DFT results

In3TeCl7 (Cm) by r2SCAN+rVV10 → Te 5p-band center vs. VBM (occupied states) -0.94 eV, n(Cl 3p) per atom summed over filled states 5.4, Cl 3p-band center vs. VBM (occupied states) -2.44 eV
Ag5Ga (C2/m) by r2SCAN meta-GGA → mean imaginary dielectric constant ε₂ due to interband transitions at wavelengths of 800 to 2500 nm 31
Cs2NaCoH6 (P-3m1) by r2SCAN meta-GGA → Na NQCC (absolute value) 9.38 MHz, max. NQR freq. (Na) 4.69 MHz, electric field gradient (EFG) Vzz at cobalt nuclei 0.84 ×10²¹ V/m², asymmetry parameter η of the Co EFG tensor 0.00, Co NQCC (absolute value) 8.50 MHz, max. NQR freq. (Co) 1.82 MHz
K3GeTe3 (C2/c) by r2SCAN+rVV10 → mass per unit volume 3.70 g/cm3, E_compound − E_competing phases -48 meV atom⁻¹, E_coh per atom 3.00 eV per atom
HoMgIn (P-62m) by HSE06 hybrid DFT → S (undoped, 300 K) -12 μV K⁻¹, S (undoped, 600 K) -22 μV K⁻¹, S (undoped, 900 K) -27 μV K⁻¹
hafnium dioxide (Pca21), phosphorus interstitial (P_{i}), in the growth that favours it most by r2SCAN with HSE06 band edges → formation energy in the -2 charge state with the Fermi level at the valence band maximum 14.99 eV, formation energy in the -3 charge state with the Fermi level at the valence band maximum 18.48 eV
TaVSi2P2 (P4mm) by DFT (PBEsol) → volume per atom 13.9 Å³/atom
niobium(V) iodide (P-1), on the r2SCAN+rVV10 structure by G0W0 and the Wannier-Mott model, for the lowest exciton, which may be dark or indirect (remark: estimated for the indirect exciton, with the direct one at 1.51 eV, and with the binding by the Wannier–Mott model) → computed Eg^opt 1.40 eV [experiment: NbI5 (phase not stated): band gap = 1.0 eV]